Computed values

[r2SCAN+U] Cd3 Cu2 O5 in #71: largest atomic magnetic moment = 0.57 μB, μ0M = 0.00 T, FM stabilisation energy against the most favourable competing order = -165 meV per magnetic atom
[DD-RSH-CAM] zinc blende beryllium telluride, Te-site vacancy (remark: further charges may be stable): (2+/+) defect level above the top of the valence band = 1.39 eV, (2+/+) defect level below the bottom of the conduction band = 1.55 eV, (+/0) defect level above the top of the valence band = 1.63 eV, (+/0) defect level below the bottom of the conduction band = 1.31 eV, (0/2-) defect level above the top of the valence band = 2.33 eV, (0/2-) defect level below the bottom of the conduction band = 0.61 eV